[DFT-r2SCAN] Rh2HfSn (P63/mmc): energy of formation = -0.7 eV/atom
[RPA@r2SCAN] Ti3Ru (Immm): energy of formation = -0.4 eV/atom
[DFT (LDA)] LuAuO₂ (R3̄m): energy of formation = -2.4 eV/atom
[DFT-r2SCAN] ordered Zr₀.₈Ti₀.₂Fe (P4/mmm): energy of formation = 0.0 eV/atom
[r2SCAN+rVV10] Cs3Re3S4I4 (Fm-3m): energy of formation = -1.1 eV/atom
[DFT (LDA)] CaPtCN (P4/nmm) (remark: doubtful: it includes the strain energy of another functional's geometry): energy of formation = -0.5 eV/atom
[DFT-r2SCAN] Rb₃Cr₃SeS₅ (Cm): energy of formation = -1.2 eV/atom
[DFT-r2SCAN] Ti₄Nb₅In₂ (C2/m): energy of formation = -0.1 eV/atom
[DFT-PBEsol] Mg4AlNbO8 (F-43m): energy of formation = -2.9 eV/atom
[DFT-r2SCAN] CsCdHfF7 (Cmcm): energy of formation = -3.5 eV/atom
[DFT-r2SCAN] Ti₂V₂C₃ (R3m) (remark: doubtful: it includes the strain energy of another functional's geometry): energy of formation = -0.7 eV/atom
[optB86b-vdW] CO₂-V: energy of formation = -1.0 eV/atom
[DFT-PBEsol] MgYNi₂Ga₂ (P3̄m1): energy of formation = -0.5 eV/atom
[mBEEF] La2FeIr4Ga3 (P-4m2) (remark: not the ground state; doubtful: it includes the strain energy of another functional's geometry): energy of formation = -0.7 eV/atom
[DFT-r2SCAN] NbV6Ru5 (Cmmm): energy of formation = -0.3 eV/atom
[DFT-r2SCAN] FeCo₂Ga₄ (I4/mmm): energy of formation = -0.1 eV/atom
[DFT-r2SCAN] coesite (SiO₂): energy of formation = -3.0 eV/atom; vs experiment: formation enthalpy -906 kJ/mol (coesite)
[DFT-r2SCAN] Mn₄FeNi₁₅ (P4/mmm): energy of formation = -0.2 eV/atom
[r2SCAN+rVV10] TaW₆Ru (P4/mmm): energy of formation = 0.0 eV/atom
[DFT-r2SCAN] K₄FeNp₃O₁₂ (Im3̄m): energy of formation = -2.7 eV/atom
[DFT-HSE06] AgInMo2O8 (C2): energy of formation = -1.6 eV/atom
[r2SCAN+rVV10] Mo₂NiGa (F4̄3m): energy of formation = 0.1 eV/atom
[DFT-HSE06] Zn₁₅Hf₁₆OsO₄₈ (R3): energy of formation = -2.7 eV/atom
[DFT-r2SCAN] LuYO₂(O₂) (Cm): energy of formation = -3.2 eV/atom